DFT results

tetragonal HfSiTe [P4/nmm, No. 129]; r2SCAN+rVV10; energy cost of exfoliation per unit area (ΔE_exf) 27.8 meV Å⁻²; non-dispersion part of the exfoliation energy 6.9 meV Å⁻²
monoclinic ordered W0.5Mo0.5S2 [Pm, No. 6]; vdW-DF3-opt2; energy cost of exfoliation per unit area (ΔE_exf) 23.8 meV Å⁻²
orthorhombic PbTe [Cmcm, No. 63]; r2SCAN+rVV10; energy cost of exfoliation per unit area (ΔE_exf) 25.7 meV Å⁻²; exfoliation energy 137 meV/atom; monolayer ionization energy 4.67 eV; monolayer EA 3.16 eV
MnCr2Se6 [C2/m]; r2SCAN+rVV10; energy cost of exfoliation per unit area (ΔE_exf) 25.4 meV Å⁻²; exfoliation energy 91 meV/atom; exfoliation energy relative to a lower-energy bulk stacking 25.9 meV Å⁻²; N(E_F) of the monolayer 0.41 per eV per atom; monolayer work function 5.92 eV
CdSb2F8 [C2/m]; r2SCAN+rVV10; energy cost of exfoliation per unit area (ΔE_exf) 23.5 meV Å⁻²; exfoliation energy 73 meV/atom; exfoliation energy without layer relaxation 30.1 meV Å⁻²; monolayer ionization energy 7.03 eV
triclinic C2H7GdO8S [P-1, No. 2]; r2SCAN+rVV10; energy cost of exfoliation per unit area (ΔE_exf) 31.0 meV Å⁻²; exfoliation energy 36 meV/atom; exfoliation energy without layer relaxation 46.4 meV Å⁻²; monolayer ionization energy 6.91 eV